compound, space group, system, method, remark, result
S₂Sc₃Si, Immm, "biaxial ε_∥ = -1%, (001) plane", DFT (PBEsol), -, electronic density of states near the Fermi level (within about 0.2 eV) 0.317 states/eV per atom; total energy per atom referenced to zero strain 2.273 meV per atom; mean biaxial stress (tension positive) -2.058 GPa
Sn₂SrZn₂ (010) surface, P2₁/m, film thickness 4.5 Å, r2SCAN+SOC, doubtful, electronic density of states near the Fermi level (within about 0.2 eV) 0.435 states/eV per atom
Ta₃Tl, P4/mmm, -, r2SCAN+rVV10+SOC, -, electronic density of states near the Fermi level (within about 0.2 eV) 0.502 states/eV per atom; Fermi-surface average of v_F 3.777 10⁵ m/s
InLa₂O₂, I4/mmm, "(001)-plane biaxial strain: +1.6%, cell clamped out of plane", HSEsol, -, electronic density of states near the Fermi level (within about 0.2 eV) 0.595 states/eV per atom; total energy per atom referenced to zero strain 5.479 meV per atom; mean biaxial stress (tension positive) 2.212 GPa
CoNiSn₄ (112̄0) surface, R3̄m, film thickness 4.3 Å, r2SCAN meta-GGA, -, electronic density of states near the Fermi level (within about 0.2 eV) 0.624 states/eV per atom
Ag₂Se₃Sn (010) surface, Imm2, film thickness 12.6 Å, r2SCAN meta-GGA, -, electronic density of states near the Fermi level (within about 0.2 eV) 0.047 states/eV per atom
AsBaPd (112̄0) surface, P6̄m2, film thickness 4.3 Å, PBEsol+SOC, doubtful, electronic density of states near the Fermi level (within about 0.2 eV) 1.022 states/eV per atom
Al₅Co₂CuNi₂, P2/m, -, SG4, -, electronic density of states near the Fermi level (within about 0.2 eV) 0.498 states/eV per atom
NiSi₄Ta₂Zr, Pmm2, under 3 GPa, DFT (PBEsol), doubtful, electronic density of states near the Fermi level (within about 0.2 eV) 0.365 states/eV per atom
NbO₆PbSn₂, P4mm, -, r2SCAN meta-GGA, -, electronic density of states near the Fermi level (within about 0.2 eV) 0.147 states/eV per atom
Ge₃Pb, Cmcm, -, revTPSS, -, electronic density of states near the Fermi level (within about 0.2 eV) 0.101 states/eV per atom
BaRuFeSe6, P312, -, DFT-LDA, -, electronic density of states near the Fermi level (within about 0.2 eV) 0.636 states/eV per atom; spin polarization near the Fermi level 9.22 %; largest single-site spin moment (m_max) 1.426 μB
AgS2, Pa-3, "(001) surface, 12.2 Å film", BEEF-vdW, -, electronic density of states near the Fermi level (within about 0.2 eV) 0.534 states/eV per atom
Ni3CuAl3, R3m, -, DFT (PBEsol), -, electronic density of states near the Fermi level (within about 0.2 eV) 0.937 states/eV per atom
HfN₂Ti₃Zr₄, Fmmm, -, HSE03, -, electronic density of states near the Fermi level (within about 0.2 eV) 0.762 states/eV per atom
NTiY₃, Pm3̄m, -, r2SCAN meta-GGA, doubtful: two programs disagree under PBEsol, electronic density of states near the Fermi level (within about 0.2 eV) 0.562 states/eV per atom; largest single-site spin moment (m_max) 1.569 μB
Co₄Ga₃Sn, P4/mmm, -, r2SCAN meta-GGA, -, electronic density of states near the Fermi level (within about 0.2 eV) 0.543 states/eV per atom
Al₃Pt₂, P6₃/mmc, under 3 GPa, r2SCAN-L, -, electronic density of states near the Fermi level (within about 0.2 eV) 0.406 states/eV per atom
carbon dioxide, Fm3̄m, -, vdW-DF-cx, -, electronic density of states near the Fermi level (within about 0.2 eV) 0.680 states/eV per atom; Fermi-surface average of v_F 3.970 10⁵ m/s; relative total energy (Pa3̄ phase taken as zero) 3225 meV per atom
Al₄Au₂Ca₂PdPt, Amm2, -, DFT (PBEsol), -, electronic density of states near the Fermi level (within about 0.2 eV) 0.505 states/eV per atom
Cu₄Si, I4/m, -0.5% [110] uniaxial strain, HSE12, -, electronic density of states near the Fermi level (within about 0.2 eV) 0.162 states/eV per atom
niobium gallium carbide MAX phase, -, -, DFT (PBEsol), -, electronic density of states near the Fermi level (within about 0.2 eV) 0.427 states/eV per atom
Au₂HgScSi₂, P6̄m2, "biaxial ε_∥ = +1.5%, (0001) plane", DFT-LDA, -, electronic density of states near the Fermi level (within about 0.2 eV) 0.313 states/eV per atom; mean biaxial stress (tension positive) 2.854 GPa
ReS₄Sn, P3m1, -, rVV10, -, electronic density of states near the Fermi level (within about 0.2 eV) 0.352 states/eV per atom; isotropic shear modulus μ (Hill approximation) 20.72 GPa; E_VRH 54.49 GPa; Poisson's ratio (Voigt–Reuss–Hill average) 0.315